Formula	System	Method	Remark	Result
P63/mmc Ti2AlC(0001) on Fd-3m C(110), fit 4	-	r2SCAN+rVV10 with HSE06 band edges	this method failed a lab check: a barrier's change between two metals on one substrate	barrier height ΦBn 4.55 eV; barrier height ΦBp 0.759 eV
NiSi2/ZnTe(110) contact	-	r2SCAN with HSE06 band edges	this method failed a lab check: a barrier's change between two contacts on one III–V crystal; this method failed a lab check: a barrier's change between two nitrides or other such compounds on Si or Ge	barrier height ΦBn 1.36 eV; barrier height ΦBp 0.596 eV
HfGe2/CdSe(0001) contact	-	r2SCAN with HSE06 band edges	this method failed a lab check: a barrier's change between two contacts on one III–V crystal; this method failed a lab check: a barrier's change between two nitrides or other such compounds on Si or Ge	barrier height ΦBn -0.60 eV; barrier height ΦBp 2.01 eV
Pt3Si(10-1) contact to cubic ZnS(110)	-	r2SCAN+rVV10 with HSE06 band edges	this method failed a lab check: a barrier's change between two metals on one substrate	barrier height ΦBn 1.85 eV; barrier height ΦBp 1.55 eV
As_Si substitutional impurity at the interface between TiC(111) and 4H-SiC(000-1)	3.05×10¹⁴ per cm²	r2SCAN meta-GGA	a nearly equal site gives another shift; the Fermi level reaches a band edge; the cell has a built-in field; an idealized interface; this method failed its lab check on Si and Ge	electron Schottky barrier height -0.30 eV; p-type SBH 2.90 eV
W(110) on CaF2(110) (fluorite structure)	-	r2SCAN+rVV10 with HSE06 band edges	-	barrier height ΦBn 3.44 eV
Cu(111) contact to KTbS2(10-14), coincidence cell 3	-	r2SCAN+rVV10 with HSE06 band edges	this method failed a lab check: a barrier's change between two metals on one substrate; 4f levels left out	barrier height ΦBn 0.808 eV; barrier height ΦBp 2.33 eV
a-Pr0.9Hf0.1O1.55 gate dielectric on InGaAs2	-	r2SCAN with hybrid band edges	a learned potential made the glass; this method failed its lab check; 4f levels left out	electron barrier height 2.492 eV; hole barrier height 1.83 eV
Fe(111) contact to V2O5(001)	-	r2SCAN+rVV10 with HSE06 band edges	this method failed a lab check: a barrier's change between two metals on one substrate	barrier height ΦBn 0.33 eV; barrier height ΦBp 2.50 eV
TiAlN2(001) [rock salt (100)] contact to Sb2Se3(101)	-	r2SCAN+rVV10 with HSE06 band edges	this method failed a lab check: a barrier's change between two metals on one substrate	barrier height ΦBn -0.0220 eV; barrier height ΦBp 1.36 eV
ScRh/BP(001) contact	-	r2SCAN with HSE06 band edges	this method failed its lab check	barrier height ΦBn 0.66 eV; barrier height ΦBp 1.28 eV